compound; space group; method; result
orthorhombic La₂PdPtGe₄; Amm2; r2SCAN meta-GGA; "interband ε2 (3 eV) 12; interband ε2 (5 eV) 8.4"
SiO₂ (101) (I4̄2d)/Ba₃V₂O₈ (0001); -; r2SCAN+rVV10; shortest distance across 2.74 Å